Calculated properties

(101)-oriented Ba2WO5 surface (space group Pnma), outermost layer 2 O, subsurface Ba, from the bulk band edges
functional: HSE
valence band maximum below the vacuum level: 5.66 eV

(20-1)-oriented vanadium tetrafluoride surface (space group P2_1/c), outermost layer F, subsurface F, F, V and F, from the bulk band edges
functional: HSE
valence band maximum below the vacuum level: 10.43 eV

Sb2O5 (space group C2/c), (100) surface, ending in O over Sb, from the bulk band edges
functional: HSE
valence band maximum below the vacuum level: 8.94 eV

(11-20)-oriented NaSr2CdSnBi surface (space group P3m1)
functional: r2SCAN+rVV10
valence band maximum below the vacuum level: 3.13 eV

(101)-oriented SrMgSi surface (space group Pnma)
functional: r²SCAN
valence band maximum below the vacuum level: 2.46 eV

(010)-oriented HgZn3Se4 surface (space group Pmn2_1), outermost layer Zn2Se2, subsurface Se, from the bulk band edges
functional: r2SCAN+rVV10
valence band maximum below the vacuum level: 5.86 eV

(10-11)-oriented CaIn2As2 surface (space group R-3m), outermost layer half a layer of Ca, subsurface As, from the bulk band edges
functional: r2SCAN+rVV10
valence band maximum below the vacuum level: 3.05 eV

(100)-oriented rubidium tetrafluoroberyllate surface (space group Pnma), outermost layer Rb, subsurface F, from the bulk band edges
functional: r²SCAN
valence band maximum below the vacuum level: 7.24 eV

(112)-oriented BaSr2AlO4F surface (space group I4/mcm), outermost layer half a layer of Ba2Sr2O2, subsurface 2 O, from the bulk band edges
functional: HSE
valence band maximum below the vacuum level: 3.55 eV

(110)-oriented cadmium germanium phosphide chalcopyrite surface, outermost layer P, subsurface CdGe, from the bulk band edges
functional: HSE
valence band maximum below the vacuum level: 5.57 eV

(110)-oriented CdZnSe2 surface (space group I-42d), outermost layer Se, subsurface CdZn, from the bulk band edges
functional: HSE
valence band maximum below the vacuum level: 6.27 eV

CdAsP (space group I212121), (011) surface, ending in half a plane of Cd over As, from the bulk band edges
functional: r²SCAN
valence band maximum below the vacuum level: 4.25 eV